{"formula": "Ni2CoCl6", "sg": "C2/m", "xc": "r²SCAN+U+rVV10", "electron mass (along b) [m_e]": 12}
{"formula": "Zn2W3O8", "sg": "R-3m", "xc": "r²SCAN+U", "calculated band gap [eV]": 2.5}
{"formula": "Sr3OsN3", "sg": "P63/m", "xc": "r2SCAN", "Curie Weiss temperature [K]": -132}
{"formula": "BaFe2AsP", "sg": "I4mm", "xc": "r2SCAN", "mean Bader charge (Ba) [e]": 1.34, "mean Bader charge (Fe) [e]": 0.54, "mean Bader charge (As) [e]": -1.15, "mean Bader charge (P) [e]": -1.26}
{"formula": "Y2MnIr3", "sg": "R-3m", "xc": "r2SCAN", "mean Bader charge (Y) [e]": 1.67, "mean Bader charge (Mn) [e]": 0.52, "mean Bader charge (Ir) [e]": -1.29}
{"formula": "Ba2SiS4", "sg": "Pnma", "case": "(0 0 1) facet, top layer Ba, then 2 S, BaS2, Si, Si and BaS, from the bulk band edges", "xc": "HSE06", "surface ionization energy [eV]": 5.1}
{"formula": "Ga2Te2BrI", "sg": "Cm", "case": "lattice fixed to that of Al2Te2BrI", "xc": "PET-OMat-S+D3(BJ) (machine-learned potential)", "lowest optical phonon at the zone centre (negative if imaginary) [cm⁻¹]": 31.14}
{"formula": "Bi3FeO6", "sg": "Cmc21", "xc": "r²SCAN+U, by a search for non-collinear orders", "net moment with spins free to turn [μB per formula unit]": 0.00}
{"formula": "SrC2O2N2", "sg": "R3c", "case": "CB electrons", "xc": "r²SCAN + spin-orbit coupling", "highest power factor over relaxation time (300 K) [×10¹⁰ W/(m K² s)]": 13, "highest power factor over relaxation time (600 K) [×10¹⁰ W/(m K² s)]": 14, "highest power factor over relaxation time (900 K) [×10¹⁰ W/(m K² s)]": 17}
{"formula": "m-HfO2", "case": "O-site C", "xc": "HSE06", "net spin moment (charge +4) [μB]": 0, "net spin moment (charge +3) [μB]": 1, "net spin moment (charge +1) [μB]": 1, "net spin moment (charge -2) [μB]": 0}
{"formula": "C2H12N6O8S2Zn", "sg": "I-42d", "xc": "r²SCAN+rVV10", "energy above hull [meV/atom]": 42, "cohesive energy [eV/atom]": 4.15, "density [g/cm³]": 2.01}
{"formula": "Fe2Si", "sg": "Pnma", "xc": "r2SCAN", "field gradient Vzz (Si) [×10²¹ V/m²]": -2.02, "field gradient's asymmetry (Si)": 0.30}
{"formula": "PdTiO4", "sg": "I41md", "case": "O-site N, 8b (0, 0.31, 0.99), μ_i set by the competing phases the host would decompose into", "xc": "r²SCAN with HSE06 band edges", "formation energy with Fermi level in mid gap [eV]": 4.01}
{"formula": "AgZnAlF6", "sg": "P-31c", "case": "CB electrons", "xc": "r²SCAN + spin-orbit coupling", "Seebeck coefficient at 900 K (doping 1e+18 per cm³) [μV/K]": -558, "Seebeck coefficient at 900 K (doping 1e+19 per cm³) [μV/K]": -361, "Seebeck coefficient at 900 K (doping 1e+20 per cm³) [μV/K]": -178}
{"formula": "BaTi2As2", "sg": "I4/mmm", "xc": "r2SCAN", "mean Bader charge (Ba) [e]": 1.32, "mean Bader charge (Ti) [e]": 1.15, "mean Bader charge (As) [e]": -1.81}
{"formula": "ZnBi2F8", "sg": "C2/m", "xc": "r2SCAN", "lowest optical phonon at the zone centre (negative if imaginary) [cm⁻¹]": 80.94}
{"formula": "Fe2O(PO4)", "sg": "C2/c", "case": "for T = 300 K", "xc": "r²SCAN+U", "frequency below which heat is carried (50%) [cm-1]": 89, "frequency below which heat is carried (90%) [cm-1]": 225}
{"formula": "Cd7Se3Te4", "sg": "R3m", "case": "lattice fixed to that of Cd7S3Te4", "xc": "r2SCAN", "mean distance to the nearest neighbour [Å]": 2.689, "mean distance from the Se site to its 4 nearest neighbours [Å]": 2.655}
{"formula": "Mo6MgCd", "sg": "Pm-3", "case": "superlattice with a 1 + 1 repeat", "xc": "PBEsol", "volume [Å³ per atom]": 16}
{"formula": "BaFe2(P2O7)F2", "sg": "Pmmn", "case": "for T = 300 K", "xc": "r²SCAN+U", "lattice thermal conductivity within one 100 nm grain (a) [W/(m K)]": 1.6, "lattice thermal conductivity within one 100 nm grain (b) [W/(m K)]": 1.7, "lattice thermal conductivity within one 100 nm grain (c) [W/(m K)]": 1.6}
{"formula": "Si", "case": "Sn–Si defect pair (Sn_Si–Si_i)", "xc": "HSE06", "binding energy (positive if they attract) (Fermi level at the valence band's top) [eV]": 0.11, "binding energy (positive if they attract) (Fermi level at mid-gap) [eV]": 0.11, "binding energy (positive if they attract) (Fermi level at the conduction band's bottom) [eV]": -0.07, "binding energy (positive if they attract) (between neutral defects) [eV]": -0.05}
{"formula": "Bi2FeAlO6", "sg": "R3", "xc": "r²SCAN+U", "volume [Å³ per atom]": 12}
{"formula": "PbInTiBr6", "sg": "P1", "xc": "r²SCAN+U+rVV10", "sizes of spin moments (with spin-orbit coupling, Ti) [μB]": 0.87, "net spin moment (with spin-orbit coupling) [μB per formula unit]": 1.00}
{"formula": "Pt2Pd", "sg": "I4/mmm", "case": "Pt-site Ni, 1 of 18 replaced", "xc": "PBEsol", "density of states within about 0.4 eV of the Fermi level [states/eV per atom]": 1.562, "spin polarisation near the Fermi level [%]": -5.48, "largest spin moment on one atom [μB]": 0.785}